formula & symmetry & system & functional & remark & result \\
\hline
rhombohedral TiVN2 & #166 & (1+1) SL & r2SCAN & - & DOS within ~0.4 eV of E_F 0.568 states/eV per atom \\
Bi2Ga4O9 & Pbam & (001) surface & r2SCAN & - & surface energy 0.80 J m-2 \\
Mg2Ir3In & Cmmm & - & r2SCAN & - & Ir 5d electron count per atom (filled states) 8.4; E_F-referenced center of mass of the occupied Ir 5d partial DOS -2.05 eV; In 5s electron count per atom (filled states) 1.1; E_F-referenced center of mass of the occupied In 5s partial DOS -6.69 eV; In 5p electron count per atom (filled states) 2.4; E_F-referenced center of mass of the occupied In 5p partial DOS -3.89 eV \\
melt-quenched amorphous (HfO2)0.74(SiO2)0.18(MgO)0.08 & - & - & r2SCAN+rVV10 & a learned potential made the glass & Cahill-Pohl minimum thermal conductivity at 300 K 0.92 W/m·K; Cahill-Pohl minimum thermal conductivity at high temperature 1.0 W/m·K; longitudinal speed of sound 4.75 km s⁻¹; shear wave velocity 2.53 km s⁻¹ \\